SrInGaS4 [I222]
functional: HSE
unit-cell volume (14 atoms): 353.0 Å³
volume per atom: 25.21 Å³

monoclinic AlTeBr [#12]
functional: r2SCAN+rVV10
unit-cell volume (12 atoms): 398.0 Å³